First-principles data

When DyMgSn in I4/mmm is calculated with DFT (r2SCAN), the mean Bader charge on dysprosium atoms is 1.41 e, the mean Bader charge on magnesium atoms is 1.15 e and the mean Bader charge on tin atoms is -2.52 e.

When FrO8PtS2 in P-1 is calculated with DFT (r2SCAN), the mean Bader charge on francium atoms is 0.95 e, the mean Bader charge on platinum atoms is 1.32 e, the mean Bader charge on sulfur atoms is 4.00 e and the mean Bader charge on oxygen atoms is -1.28 e.

When Br6IrMn in P-31m is calculated with r2SCAN+U+rVV10, the mean Bader charge on manganese atoms is 1.37 e, the mean Bader charge on iridium atoms is 0.74 e and the mean Bader charge on bromine atoms is -0.35 e.

We ran DFT (r2SCAN) on Ca3HfPd4 in P4/mmm and found that its mean Bader charge on calcium atoms is 1.33 e, its mean Bader charge on hafnium atoms is 1.69 e and its mean Bader charge on palladium atoms is -1.42 e.

When CdMgO6Ti2 in R3 is calculated with DFT (r2SCAN), the mean Bader charge on magnesium atoms is 1.77 e, the mean Bader charge on cadmium atoms is 1.35 e, the mean Bader charge on titanium atoms is 2.32 e and the mean Bader charge on oxygen atoms is -1.29 e.

We ran DFT (r2SCAN) on AgHfIn in Pmmn and found that its mean Bader charge on hafnium atoms is 0.83 e, its mean Bader charge on silver atoms is -0.30 e and its mean Bader charge on indium atoms is -0.52 e.

We ran r2SCAN+U on BiCu2O6V in P-1 and found that its mean Bader charge on bismuth atoms is 1.97 e, its mean Bader charge on copper atoms is 1.25 e, its mean Bader charge on vanadium atoms is 2.26 e and its mean Bader charge on oxygen atoms is -1.12 e.

We ran DFT (r2SCAN) on Ag6CaO8 in Fm-3m and found that its mean Bader charge on silver atoms is 1.00 e, its mean Bader charge on calcium atoms is 1.62 e and its mean Bader charge on oxygen atoms is -0.95 e.

When BeCdP4Si2 in I-4 is calculated with DFT (r2SCAN), the mean Bader charge on beryllium atoms is 1.61 e, the mean Bader charge on cadmium atoms is 0.59 e, the mean Bader charge on silicon atoms is 2.11 e and the mean Bader charge on phosphorus atoms is -1.60 e.

We ran r2SCAN+rVV10 on ClH3O4S in Pnma and found that its mean Bader charge on hydrogen atoms is 0.69 e, its mean Bader charge on sulfur atoms is 3.59 e, its mean Bader charge on chlorine atoms is -0.28 e and its mean Bader charge on oxygen atoms is -1.34 e.

When NiPTe in Pbcn is calculated with r2SCAN+rVV10, the mean Bader charge on nickel atoms is 0.13 e, the mean Bader charge on phosphorus atoms is -0.14 e and the mean Bader charge on tellurium atoms is 0.01 e.

When C16H13F6N5O in P1 is calculated with r2SCAN+rVV10, the mean Bader charge on carbon atoms is 0.57 e, the mean Bader charge on hydrogen atoms is 0.10 e, the mean Bader charge on oxygen atoms is -1.26 e, the mean Bader charge on nitrogen atoms is -1.03 e and the mean Bader charge on fluorine atoms is -0.67 e.

We ran DFT (r2SCAN) on Cu4VZn5 in P4/mmm and found that its mean Bader charge on vanadium atoms is 0.63 e, its mean Bader charge on copper atoms is -0.16 e and its mean Bader charge on zinc atoms is 0.00 e.

We ran DFT (r2SCAN) on EuHfGe2O7 in C2 and found that its mean Bader charge on europium atoms is 1.68 e, its mean Bader charge on hafnium atoms is 2.77 e, its mean Bader charge on germanium atoms is 2.48 e and its mean Bader charge on oxygen atoms is -1.34 e.

When BaGaNiSr in R3m is calculated with r2SCAN+rVV10, the mean Bader charge on barium atoms is 0.85 e, the mean Bader charge on strontium atoms is 0.83 e, the mean Bader charge on nickel atoms is -0.96 e and the mean Bader charge on gallium atoms is -0.71 e.

When Cl2HLu in P63/mmc is calculated with r2SCAN+rVV10, the mean Bader charge on lutetium atoms is 2.03 e, the mean Bader charge on hydrogen atoms is -0.62 e and the mean Bader charge on chlorine atoms is -0.71 e.

We ran DFT (r2SCAN) on NiRuScZr in F-43m and found that its mean Bader charge on scandium atoms is 1.51 e, its mean Bader charge on zirconium atoms is 1.46 e, its mean Bader charge on nickel atoms is -1.10 e and its mean Bader charge on ruthenium atoms is -1.88 e.

We ran DFT (r2SCAN) on AgCa2Ge2 in C2/m and found that its mean Bader charge on calcium atoms is 1.38 e, its mean Bader charge on silver atoms is -0.59 e and its mean Bader charge on germanium atoms is -1.08 e.

When FrLiCdPo2 in I-4m2 is calculated with r2SCAN+rVV10, the mean Bader charge on francium atoms is 0.76 e, the mean Bader charge on lithium atoms is 0.88 e, the mean Bader charge on cadmium atoms is 0.39 e and the mean Bader charge on polonium atoms is -1.01 e.

We ran DFT (r2SCAN) on Pa2O4F in R-3m and found that its mean Bader charge on protactinium atoms is 2.90 e, its mean Bader charge on oxygen atoms is -1.26 e and its mean Bader charge on fluorine atoms is -0.76 e.

When V4Co5 in I4/mmm is calculated with DFT (r2SCAN), the mean Bader charge on vanadium atoms is 0.75 e and the mean Bader charge on cobalt atoms is -0.60 e.

When Co3LaY in Cmcm is calculated with DFT (r2SCAN), the mean Bader charge on lanthanum atoms is 1.39 e, the mean Bader charge on yttrium atoms is 1.47 e and the mean Bader charge on cobalt atoms is -0.96 e.

When AmBrMoO4 in P-1 is calculated with DFT (r2SCAN), the mean Bader charge on americium atoms is 2.18 e, the mean Bader charge on molybdenum atoms is 2.75 e, the mean Bader charge on oxygen atoms is -1.07 e and the mean Bader charge on bromine atoms is -0.67 e.

When Li4CeY3Se8 in R-3m is calculated with DFT (r2SCAN), the mean Bader charge on lithium atoms is 0.91 e, the mean Bader charge on cerium atoms is 1.78 e, the mean Bader charge on yttrium atoms is 1.97 e and the mean Bader charge on selenium atoms is -1.42 e.